| crystal | space group | theory | unit cell volume [Å³] | number of atoms in the cell |
|---|---|---|---|---|
| NdCu2Al | P6_3/mmc | r2SCAN | 151.5 | 8 |